DFT-HSE06 gives a (001)-oriented surface of orthorhombic dibarium silicate (space group #62) (Ba termination above 2 O, from the bulk band edges) a conduction band minimum below the vacuum level of -1.39 eV.
DFT-HSE06 predicts that a (013)-oriented surface of orthorhombic F6 In2 Si1 (space group #69) (In termination above F, F and SiF2, from the bulk band edges) has a conduction band minimum below the vacuum level of 2.78 eV.
DFT-HSE06 predicts that a (110)-oriented surface of cubic sodium tetraselenophosphate (space group #217) (a half layer of Na termination above Se, from the bulk band edges) has a conduction band minimum below the vacuum level of 2.56 eV.
r²SCAN+U predicts that the (111) surface of InMoO4 (space group Cmmm) (ending in O over O and InMo, from the bulk band edges) has a conduction band minimum below the vacuum level of 4.42 eV.
DFT-HSE06 predicts that a (100)-oriented surface of triclinic C14H30CoN2O16 (space group #2) (O termination above O and CH4O, from the bulk band edges) has a conduction band minimum below the vacuum level of 2.83 eV.
DFT-r2SCAN gives a (101)-oriented surface of chalcopyrite In0.5Ga0.5P (a half layer of P termination above In, from the bulk band edges) a conduction band minimum below the vacuum level of 3.48 eV.
r²SCAN+U gives the (100) surface of Fe2TiO5 (space group Cmcm) (ending in half a plane of Fe2TiO5 over Fe2TiO5, from the bulk band edges) a conduction band minimum below the vacuum level of 3.76 eV.
DFT-HSE06 gives the (001) surface of Mg2HgZnSe4 (space group I-42m) (ending in half a plane of HgZn over 2 Se, from the bulk band edges) a conduction band minimum below the vacuum level of 4.41 eV.
r²SCAN+rVV10 gives a (001)-oriented surface of orthorhombic Sc2 Se4 Sr1 (space group #62) (Se termination above Sr, from the bulk band edges) a conduction band minimum below the vacuum level of 4.16 eV.
DFT-HSE06 predicts that a (10-10)-oriented surface of trigonal ordered CdTe0.2Se0.8 (space group #156) (Cd5Te2Se3 termination above Cd5Se5, from the bulk band edges) has a conduction band minimum below the vacuum level of 4.80 eV.
DFT-HSE06 gives the (105) surface of tetragonal BaO2 (space group I4/mmm) (ending in half a plane of BaO2 over BaO2, from the bulk band edges) a conduction band minimum below the vacuum level of 0.89 eV.
DFT-r2SCAN gives a (001) film of MgAs2 (about 8 Å thick, with P for the outermost As) a conduction band minimum below the vacuum level of 3.36 eV.
DFT-HSE06 gives a (-112)-oriented surface of triclinic O14 P4 Rh2 Sr1 (space group #2) (O termination above a half layer of O and O, from the bulk band edges) a conduction band minimum below the vacuum level of 4.35 eV.
r²SCAN+rVV10 predicts that a (11-20)-oriented surface of rhombohedral Cu1 S3 Sb1 (space group #148) (S termination above 2 S and Cu2Sb2, from the bulk band edges) has a conduction band minimum below the vacuum level of 5.52 eV.
DFT-r2SCAN gives a (111)-oriented surface of half-Heusler titanium nickel stannide (Ti termination above Ni, from the bulk band edges) a conduction band minimum below the vacuum level of 3.26 eV.
DFT-r2SCAN gives a (001)-oriented surface of monoclinic O3 Os1 Sr1 (space group #12) (slab thickness = 12.3 Å) a conduction band minimum below the vacuum level of 4.14 eV.